wurtz-stannite Cu2CdSiS4, at the r²SCAN equilibrium geometry by PBEsol-1/2 => calculated least direct gap 2.51 eV; vs measured: band gap = 2.45 eV (orthorhombic)
Ir1 Pt5 Zr2 (space group Pbam, no. 55) by r2SCAN meta-GGA => states at the Fermi level 0.40 per eV per atom
Ba1 Co2 O5 Y1 (space group P1, no. 1) by r²SCAN+U => vibrational free energy (50 K) 53 meV/atom, vibrational free energy (100 K) 51 meV/atom, vibrational free energy (200 K) 40 meV/atom, vibrational free energy (298 K) 20 meV/atom, vibrational free energy (600 K) -80 meV/atom, vibrational free energy (1000 K) -270 meV/atom
Al2 Mg2 S3 Te2 (space group P-3m1, no. 164) by HSE06 hybrid DFT => calculated least direct gap 3.65 eV, calculated band gap with spin-orbit coupling 2.69 eV, calculated least direct gap with spin-orbit coupling 3.56 eV
Ag1 I6 Np1 (space group C2/m, no. 12) by r²SCAN+rVV10 => electrons per atom (filled shells, Ag 4d) 9.7, band centre from the Fermi level (filled shells, Ag 4d) -3.83 eV, electrons per atom (filled shells, Np 6d) 2.3, electrons per atom (filled shells, Np 5f) 4.0, band centre from the Fermi level (filled shells, Np 5f) -1.04 eV, electrons per atom (filled shells, I 5p) 5.2
NdMoO4Br (space group P-1), Mn on Mo's site, site 2i at 0.23 0.82 0.13, in the growth that favours it most by r²SCAN with HSE06 band edges => formation energy with Fermi level in mid gap 3.42 eV
Cr1 Li4 O9 P2 (space group P-1, no. 2) by r²SCAN+U => calculated least direct gap 0.46 eV
Cd2 S3 Se3 Zn4 (space group Pmm2, no. 25), Te on the Se site (Te_Se) (site 2 of 3), 1/6 substitution by optPBE-vdW => calculated widest gap near the Fermi level 0.816 eV, calculated gap between filled and empty levels 0.816 eV
TlAcI (space group R-3m) by r²SCAN+rVV10 => field gradient Vzz (Tl) -7.18 ×10²¹ V/m², field gradient's asymmetry (Tl) 0.00, field gradient Vzz (Ac) 5.19 ×10²¹ V/m², field gradient's asymmetry (Ac) 0.00, field gradient Vzz (I) -3.87 ×10²¹ V/m², field gradient's asymmetry (I) 0.00
Gd1 O8 Sc1 V2 (space group I-4m2, no. 119) by r2SCAN meta-GGA => energy above hull 26 meV/atom, cohesive energy 6.51 eV/atom, density 4.69 g/cm³
N1 Ni1 Ti5 (space group Pnma, no. 62) by r2SCAN meta-GGA => net moment 0.00 μB/atom
Ca1 Ge2 Pd1 Rh1 (space group I-4m2, no. 119) by r2SCAN meta-GGA => unscreened plasma energy of free electrons 4.27 eV, least unscreened plasma energy over polarisations 4.16 eV, lowest plasmon 15.05 eV, plasmonic quality −ε1/ε2 at 633 nm 0.30, sunlight absorbed by an opaque piece 43 %, daylight through a 10 nm film 37 %
Co3 Sc4 (space group R-3m, no. 166) by r2SCAN meta-GGA => states at the Fermi level per eV per atom of its element (Sc 3d) 0.28, states at the Fermi level per eV per atom of its element (Co 3d) 0.23
Al7 Cr1 (space group Fm-3m, no. 225) by r2SCAN meta-GGA => wavelength (dip in reflectance) 720 nm, reflectance (dip in reflectance) 71 %
Sr0.5Ba0.5TiO3/SrHfO3 heterostructure, (001) orientation, at the in-plane lattice constant of LaAl0.25In0.75O3 by a dielectric-dependent hybrid + SOC (remark: this method failed a lab check: barrier for electrons) => electron barrier from the first layer into the second 2.303 eV
Au1 Hf1 Rh2 (space group P4/mmm, no. 123) by r2SCAN meta-GGA => plasma frequency 4.22 eV, rms Fermi velocity 4.05 ×10⁵ m/s, resistivity times mean free path 12.7 ×10⁻¹⁶ Ω m², lowest plasma frequency 3.88 eV, highest plasma frequency 4.39 eV, resistivity times mean free path along best axis 11.4 ×10⁻¹⁶ Ω m²
Ag7Si (space group Fm-3m) by HSE06 hybrid DFT => volume 17.3 Å³/atom
Sc3Ni2IrSn3 (space group P-62m) by r2SCAN meta-GGA => permittivity at 633 nm (ε1) 11, permittivity at 633 nm (ε2) 24
Ag2 S1 Se3 Si1 Zn1 (space group P1, no. 1) by GGA-PBEsol => shear modulus (Hill average) 18.25 GPa, Young's modulus (Hill average) 48.59 GPa, highest zone-centre vibration of the computed cell 454.6 cm⁻¹, energy of mixing from Ag2ZnSiSe4 and Ag2ZnSiS4 in the I-4 structure 2.290 meV/atom, Poisson's ratio (Hill average) 0.331, longitudinal speed of sound in a polycrystal 3.673 km/s
Ca2Rh5B4 (space group Fmmm) by r2SCAN meta-GGA => states at the Fermi level 0.38 per eV per atom
Bi2 I1 O4 Pr1 (space group P4/mmm, no. 123), temperature: 300 K by r2SCAN meta-GGA => median speed (heat carriers along the worst direction) 1.7 km/s, median lifetime (heat carriers along the worst direction) 33 ps
Hf3 N2 (space group P-3m1, no. 164) by r2SCAN meta-GGA => reflectance (450 nm) 57 %, reflectance (550 nm) 52 %, reflectance (633 nm) 48 %, reflectance (650 nm) 49 %
Fe1 Nb1 O6 Ta1 (space group P42nm, no. 102) by r²SCAN+U => energy above hull 12 meV/atom, density 6.75 g/cm³, formation energy with spin-orbit coupling -2.779 eV/atom
O6 Pb2 Sb1 Y1 (space group C2/m, no. 12) by r2SCAN meta-GGA (remark: has imaginary modes; without LO-TO splitting) => top optical phonon 737 cm-1